Computed values

DFT-r2SCAN gives Sr2K2NiO2S2 (I4/mmm) (on the lattice of Sr2K2NiO2Se2) a mean nearest-neighbour distance of 2.631 Å and an average S-site bond length (9 nearest neighbors) of 3.203 Å. DFT-r2SCAN predicts that MgPd4O8 (#166) (applied [11-20]–[1-100] shear of +1.2%) has a mean nearest-neighbour distance of 1.997 Å, a minimum first-shell distance around Mg of 1.923 Å and a longest Mg bond length in the first coordination shell of 2.257 Å. DFT-r2SCAN predicts that the CaPd2GaGe(100) surface (#129) (8.3 Å slab) has a mean nearest-neighbour distance of 2.598 Å, a geometric slab thickness excluding atomic radii of 6.602 Å and a smallest interatomic separation of 2.427 Å. DFT-r2SCAN gives the Co3Ni2(0001) surface (#166) (10.0 Å slab) a mean nearest-neighbour distance of 2.451 Å, a geometric slab thickness excluding atomic radii of 8.038 Å and a smallest interatomic separation of 2.448 Å. DFT-r2SCAN predicts that RbBe4As3 (P4/mmm) (on the lattice of KBe4As3) has a mean nearest-neighbour distance of 2.415 Å and an average Rb-site bond length (20 nearest neighbors) of 3.722 Å. DFT-r2SCAN gives Ga2BAlN3Sb (#6) (same cell size and shape as Ga2BAlN3As) a mean nearest-neighbour distance of 1.809 Å and an average Sb-site bond length (2 nearest neighbors) of 2.182 Å. DFT-PBEsol predicts that PrBiSe3 (#63) (same cell size and shape as PrLuSe3) has a mean nearest-neighbour distance of 2.823 Å and an average Bi-site bond length (6 nearest neighbors) of 2.839 Å. DFT-r2SCAN gives the (110) surface of Sc4GeTe4 (C2/m) (15.1 Å film) a mean nearest-neighbour distance of 2.753 Å, a geometric slab thickness excluding atomic radii of 15.29 Å and a smallest interatomic separation of 2.523 Å. DFT-r2SCAN gives the Ta2AuAl(110) surface (#99) (6.0 Å slab) a mean nearest-neighbour distance of 2.711 Å, a geometric slab thickness excluding atomic radii of 4.332 Å and a smallest interatomic separation of 2.642 Å. DFT-r2SCAN gives Sc6In2CN (#123) (applied [110]–[001] shear of +1.5%) a mean nearest-neighbour distance of 2.431 Å, a minimum first-shell distance around C of 2.253 Å and a longest C bond length in the first coordination shell of 2.265 Å. DFT-r2SCAN gives In2AlP3 (#139) (same cell size and shape as In2AlAs3) a mean nearest-neighbour distance of 2.670 Å and an average P-site bond length (6 nearest neighbors) of 2.781 Å. DFT-HSE06 gives the Y2ScN3(11-20) surface (#164) (5.0 Å slab) a mean nearest-neighbour distance of 2.206 Å, a geometric slab thickness excluding atomic radii of 3.306 Å and a smallest interatomic separation of 2.085 Å. DFT-PBEsol predicts that Al2ScPd2 (#12) (same cell size and shape as Mg2ScPd2) has a mean nearest-neighbour distance of 2.705 Å and an average Al-site bond length (14 nearest neighbors) of 3.031 Å. DFT-r2SCAN gives the Be2Hf(11-20) surface (#191) (7.5 Å slab) a mean nearest-neighbour distance of 2.320 Å, a geometric slab thickness excluding atomic radii of 5.581 Å and a smallest interatomic separation of 2.150 Å. DFT-r2SCAN predicts that InAl4NAs4 (R3m) (on the lattice of InAl4NP4) has a mean nearest-neighbour distance of 2.245 Å and an average As-site bond length (4 nearest neighbors) of 2.383 Å. DFT-r2SCAN gives CuNiAl12 (R-3) (-1.5% uniaxial strain along [11-20], other dimensions held) a mean nearest-neighbour distance of 2.688 Å, a minimum first-shell distance around Cu of 2.710 Å and a longest Cu bond length in the first coordination shell of 2.779 Å.